| crystal | symmetry | system | method | remark | result |
|---|---|---|---|---|---|
| SrRuSbO<sub>6</sub> | P312, No. 149 | - | r2SCAN | - | average Sr vibrational frequency ω<sub>av</sub> 125 cm-1; average Ru vibrational frequency ω<sub>av</sub> 267 cm-1; average Sb vibrational frequency ω<sub>av</sub> 226 cm-1; average O vibrational frequency ω<sub>av</sub> 451 cm-1 |
| KNiPS4 | P42/mnm | - | r²SCAN+rVV10 and r²SCAN | - | frequency of the strongest IR mode 596 cm-1; integrated IR intensity (strongest peak) 803 km/mol; summed IR intensity ΣI_IR 1441 km/mol; highest longitudinal-optic (LO) polar mode frequency 618 cm-1 |
| ZnO(0001) with a CoAs overlayer | - | - | r2SCAN | - | interfacial energy per unit area (γ<sub>int</sub>) 1.14 J m-2 |
| InAl<sub>2</sub>As<sub>2</sub>P | Pm, No. 6 | - | rSCAN | - | directional harmonic mean hole mass ⟨1/m<sub>h</sub>*⟩⁻¹ 0.249 m0 |
| F-43m InP(100) on Fm-3m AgCl(100) | - | - | r²SCAN+rVV10 | - | closest atomic contact across the interface 2.40 Å |
| amorphous Si61La39 oxynitride with 30% N | - | - | r2SCAN | a learned potential made the glass | static relative permittivity 13.836 |
| Zr2Cu2Au | P4/mbm | - | r2SCAN | - | calculated band gap with SOC 0.00 eV |
| Y<sub>3</sub>Mg<sub>3</sub>PdGa<sub>2</sub> | P-62m, No. 189 | (10-10) facet, terminated by half a plane of Mg over Ga and, on the other side, terminated by half a plane of Mg over YMgPd | r2SCAN | - | mean specific surface energy 1.29 J m-2; mean surface stress (f<sub>xx</sub> + f<sub>yy</sub>)/2 (tension positive) 0.7 N/m |
| SrAgZnAl<sub>2</sub> | Imm2, No. 44 | - | r2SCAN | - | real part of the dielectric function at 633 nm -7.5; imaginary permittivity ε″ at 633 nm 16 |
| Rb<sub>3</sub>DyCl<sub>6</sub> | P2<sub>1</sub>/c, No. 14 | - | r²SCAN+rVV10 | - | electron m* (∥ b) 1.9 m0; electron effective mass at 4° from the c axis 2.8 m0; electron effective mass m* along a direction tilted 4° from the reciprocal axis a* 4.2 m0 |
| FrNa2AsSe4 | I-42m | - | r2SCAN | - | crystallographic density D<sub>x</sub> 4.144 g cm⁻³; mean NN distance 2.654 Å; a-axis length 7.588 Å; c lattice constant 9.185 Å; average distance from the Se site to its first coordination shell 2.327 Å |
| Ag<sub>3</sub>Au<sub>2</sub>In<sub>2</sub> | C2/m, No. 12 | - | r2SCAN | - | average Bader volume per Ag atom 17.3 Å3; average Bader volume per Au atom 21.8 Å3; average Bader volume per In atom 17.9 Å3 |